Simulation summary

[r²SCAN] CoTi3Cu4 in P4mm (remark: doubtful: two programs disagree under PBEsol): k at 193 nm = 1.937